First-principles data

| compound | symmetry | case | method | result | measured |
|---|---|---|---|---|---|
| rhombohedral CaBi2Te4 | R-3m | - | strained cells' stresses (r2SCAN+rVV10) | longitudinal elastic constant cl (input to AMSET) 56 GPa | - |
| orthorhombic Sr3Al4 | Cmcm | - | r2SCAN | energy width ΔE of the hyperbolic window 0.00 eV; mean ε2 over 800–2500 nm (interband only, no Drude term) 32 | - |
| monoclinic CaSnO3 | P21/c | - | r2SCAN | electron polaron coupling constant α 1.79; polaronic binding energy of a conduction electron 114 meV; effective mass of the electron polaron 0.53 m_e; mean LO phonon frequency ωLO 62 meV | - |
| I41md TaAs(103) on Fm-3m CaS(100), fit 2 | - | - | r2SCAN+rVV10 | minimum interfacial distance 2.64 angstrom; interfacial dipole shift 1.27 eV | - |
| orthorhombic NiRh4 | Immm | - | r2SCAN+SOC | Ni orbital magnetic moment (spin quantization axis along b) 0.061 μB; orbital moment μL of Ni for spins parallel to the c axis 0.059 μB | - |
| RhPdAuIn2 | P2/m | (11-3) surface | r2SCAN+rVV10 | specific surface energy 1.3 J/m^2 | - |
| rhombohedral Ba7LaRh3 | R3m | - | r2SCAN+rVV10 | elastic shear modulus 6.8 GPa; Young's modulus 17.5 GPa; Poisson's ratio σ 0.29; D_calc 4.83 g/cc; modulus of hydrostatic compression 12.9 GPa; A^U 1.4 | - |
| KLuFeO3 | Cmcm | - | r2SCAN+U | effective mass of electrons along the crystallographic a axis 0.56 m_e; electron effective mass me* along the b direction 0.60 m_e; me* along c 0.80 m_e | - |
| triclinic CuIn2GeO6 | P1 | - | r2SCAN+U | mean atomic volume 11 Å³/atom | - |
| hexagonal Sc2ZnC | P63/mmc | - | PBEsol | stiffness matrix element C33 108.8 GPa; stiffness matrix element C44 11.14 GPa; ν_VRH 0.352; polycrystalline P-wave velocity 5.209 km s⁻¹; polycrystalline transverse sound velocity 2.492 km s⁻¹; Debye temperature from elastic wave velocities 326.0 K | - |
| cubic Nb6MnGa | Pm-3 | - | r2SCAN | principal EFG component Vzz at the Nb site 11.7 ×10²¹ V/m²; electric field gradient asymmetry η at the niobium nucleus 0.59; unsigned quadrupole coupling constant (QCC) of Nb 90.5 MHz; highest NQR transition frequency for Nb 14.6 MHz; principal EFG component Vzz at the Mn site 0.00 ×10²¹ V/m²; principal EFG component Vzz at the Ga site 0.00 ×10²¹ V/m² | - |
| monoclinic Sn4B2O11 | P2 | - | HSE06 | calculated energy band gap 3.3 eV | - |
| tetragonal PdAl4Si | I41/amd | - | PBEsol | mean atomic volume 17 Å³/atom | - |
| KAg2PS4 | I-42m | - | r2SCAN | band center ε_3p − E_VBM of occupied S states -3.43 eV | - |
| cubic ZnAl2S4 | Fd-3m | - | r2SCAN | elastic shear modulus 50.7 GPa; Young's modulus 129 GPa; Poisson's ratio σ 0.27; D_calc 3.27 g/cc; modulus of hydrostatic compression 94.6 GPa; A^U 0.99 | density 3.306 g/cm³ (spinel, X-ray density) |
| trigonal SrAl2Ge2 | P-3m1 | positive charge carriers (holes) | HSE06+SOC | largest ratio of power factor to scattering time at 300 K 4.4 ×10¹⁰ W/(m K² s); largest ratio of power factor to scattering time at 600 K 15 ×10¹⁰ W/(m K² s); largest ratio of power factor to scattering time at 900 K 29 ×10¹⁰ W/(m K² s) | - |